Calculated properties

When orthorhombic Y3RhPt2GaSn2 in No. 38 is calculated with r2SCAN, the imaginary part of the dielectric constant due to interband transitions at 3 eV is 17 and the imaginary part of the dielectric constant due to interband transitions at 5 eV is 8.6. We ran r2SCAN on CaNiPt in Imma and found that its imaginary part of the dielectric constant due to interband transitions at 3 eV is 9.1 and its imaginary part of the dielectric constant due to interband transitions at 5 eV is 5.3. We ran r²SCAN+rVV10 on tetragonal LaMgBi2 in No. 129 and found that its imaginary part of the dielectric constant due to interband transitions at 0.5 eV is 28, its imaginary part of the dielectric constant due to interband transitions at 0.75 eV is 29, its imaginary part of the dielectric constant due to interband transitions at 1 eV is 21, its imaginary part of the dielectric constant due to interband transitions at 1.25 eV is 13, its imaginary part of the dielectric constant due to interband transitions at 1.5 eV is 12 and its imaginary part of the dielectric constant due to interband transitions at 2 eV is 12. When hexagonal Th6RuTe2 in No. 189 is calculated with r²SCAN+rVV10, the imaginary part of the dielectric constant due to interband transitions at 3 eV is 12 and the imaginary part of the dielectric constant due to interband transitions at 5 eV is 9.3. We ran r2SCAN on tetragonal MnCuAl2 in No. 123 and found that its imaginary part of the dielectric constant due to interband transitions at 0.5 eV is 25, its imaginary part of the dielectric constant due to interband transitions at 0.75 eV is 19, its imaginary part of the dielectric constant due to interband transitions at 1 eV is 12, its imaginary part of the dielectric constant due to interband transitions at 1.25 eV is 9.9, its imaginary part of the dielectric constant due to interband transitions at 1.5 eV is 12 and its imaginary part of the dielectric constant due to interband transitions at 2 eV is 18. We ran r2SCAN on tetragonal Zr2Ir4GaSi3 in No. 115 and found that its imaginary part of the dielectric constant due to interband transitions at 3 eV is 21 and its imaginary part of the dielectric constant due to interband transitions at 5 eV is 10. When tetragonal MnCo2Zn in No. 123 is calculated with r2SCAN, the imaginary part of the dielectric constant due to interband transitions at 3 eV is 21 and the imaginary part of the dielectric constant due to interband transitions at 5 eV is 7.3. We ran r2SCAN on cubic Nb6RuIn in No. 200 and found that its imaginary part of the dielectric constant due to interband transitions at 3 eV is 19 and its imaginary part of the dielectric constant due to interband transitions at 5 eV is 9.6. We ran r2SCAN on tetragonal HfZrTa2Sn2 in No. 107 and found that its imaginary part of the dielectric constant due to interband transitions at 3 eV is 14 and its imaginary part of the dielectric constant due to interband transitions at 5 eV is 11. We ran r2SCAN on tetragonal Mn2FeSi in No. 139 and found that its imaginary part of the dielectric constant due to interband transitions at 0.5 eV is 35, its imaginary part of the dielectric constant due to interband transitions at 0.75 eV is 30, its imaginary part of the dielectric constant due to interband transitions at 1 eV is 26, its imaginary part of the dielectric constant due to interband transitions at 1.25 eV is 27, its imaginary part of the dielectric constant due to interband transitions at 1.5 eV is 21 and its imaginary part of the dielectric constant due to interband transitions at 2 eV is 21. We ran r2SCAN on monoclinic AgZnAl2 in No. 10 and found that its imaginary part of the dielectric constant due to interband transitions at 3 eV is 12 and its imaginary part of the dielectric constant due to interband transitions at 5 eV is 2.6. When tetragonal Ti2RhGa in No. 123 is calculated with r2SCAN, the imaginary part of the dielectric constant due to interband transitions at 0.5 eV is 86, the imaginary part of the dielectric constant due to interband transitions at 0.75 eV is 71, the imaginary part of the dielectric constant due to interband transitions at 1 eV is 48, the imaginary part of the dielectric constant due to interband transitions at 1.25 eV is 29, the imaginary part of the dielectric constant due to interband transitions at 1.5 eV is 21 and the imaginary part of the dielectric constant due to interband transitions at 2 eV is 18. We ran r2SCAN on rhombohedral TiBe3 in No. 166 and found that its imaginary part of the dielectric constant due to interband transitions at 0.5 eV is 49, its imaginary part of the dielectric constant due to interband transitions at 0.75 eV is 39, its imaginary part of the dielectric constant due to interband transitions at 1 eV is 33, its imaginary part of the dielectric constant due to interband transitions at 1.25 eV is 26, its imaginary part of the dielectric constant due to interband transitions at 1.5 eV is 23 and its imaginary part of the dielectric constant due to interband transitions at 2 eV is 19. When tetragonal Sr2TaIr4Ge3 in No. 115 is calculated with r2SCAN, the imaginary part of the dielectric constant due to interband transitions at 0.5 eV is 31, the imaginary part of the dielectric constant due to interband transitions at 0.75 eV is 27, the imaginary part of the dielectric constant due to interband transitions at 1 eV is 22, the imaginary part of the dielectric constant due to interband transitions at 1.25 eV is 22, the imaginary part of the dielectric constant due to interband transitions at 1.5 eV is 24 and the imaginary part of the dielectric constant due to interband transitions at 2 eV is 15. We ran r2SCAN on hexagonal Zr2Ta3Rh in No. 194 and found that its imaginary part of the dielectric constant due to interband transitions at 3 eV is 15 and its imaginary part of the dielectric constant due to interband transitions at 5 eV is 10. We ran r2SCAN on monoclinic Y3Au2In4 in No. 12 and found that its imaginary part of the dielectric constant due to interband transitions at 0.5 eV is 43, its imaginary part of the dielectric constant due to interband transitions at 0.75 eV is 27, its imaginary part of the dielectric constant due to interband transitions at 1 eV is 30, its imaginary part of the dielectric constant due to interband transitions at 1.25 eV is 34, its imaginary part of the dielectric constant due to interband transitions at 1.5 eV is 25 and its imaginary part of the dielectric constant due to interband transitions at 2 eV is 19.